Computed values

We ran DFT-r2SCAN on tetragonal Pt2Si and found that its volume of the conventional unit cell (6 atoms) is 92.64 Å³.

When Na2BaTc2O3(PO4)2 (R32) is calculated with DFT-HSE06, the unit cell volume (hexagonal axes, 54 atoms) is 682.6 Å³.

We ran MACE-MPA-0 (machine-learned potential) on Ba4N2HI (R-3m) and found that its volume of the unit cell (hexagonal axes) is 684.9 Å³, its number of formula units Z is 3 and its volume per atom is 28.54 Å³.

When LaSbO4 (I41/a) is calculated with SevenNet-l3i5+D3(BJ) (machine-learned potential), the unit cell volume (Z = 4) is 342.6 Å³.

When Cd2TeS (P-4m2) is calculated with Stillinger-Weber (force field), the unit cell volume (4 atoms) is 116.5 Å³ and the volume per atom is 29.13 Å³.

When Pt2Pb3 (P-3m1) is calculated with vdW-DF2, the volume of the unit cell is 145.1 Å³ and the number of formula units Z is 1.

When Mn2BiSbO6 (Pnma) is calculated with r²SCAN+U, the unit cell volume (40 atoms) is 601.2 Å³.

When BiAl3As2O12 (C2) is calculated with DFT-r2SCAN, the conventional cell volume (Z = 2) is 515.5 Å³ and the volume per atom is 14.32 Å³.

We ran GFN1-xTB (tight binding) on AlIn5P4As2 (P3m1) and found that its volume of the conventional unit cell is 309.9 Å³ and its number of formula units Z is 1.

We ran DFT (LDA) on Zr3C2 (P-3m1) and found that its cell volume V is 74.47 Å³, its number of formula units Z is 1 and its volume per atom is 14.89 Å³.

When Cu2Y2O5 (P42/m) is calculated with DFT-PBEsol, the unit-cell volume (18 atoms) is 208.8 Å³.

We ran DFT-r2SCAN on ReFeNb10 (I4/mmm) and found that its unit-cell volume is 412.4 Å³ and its number of formula units Z is 2.

When Al2GaScN4 (P3m1) is calculated with DFT (LDA), the unit cell volume is 90.62 Å³ and the number of atoms in the cell is 8.

When HgBiS2 (P3m1) is calculated with rev-vdW-DF2, the volume of the unit cell (Z = 1) is 125.3 Å³.

When RbCuO2 (Cmcm) is calculated with DFT-r2SCAN, the cell volume is 310.7 Å³ and the number of atoms in the cell is 16.

When Nb6MgO16 (P1) is calculated with DFT-r2SCAN, the cell volume V is 275.1 Å³ and the number of formula units Z is 1.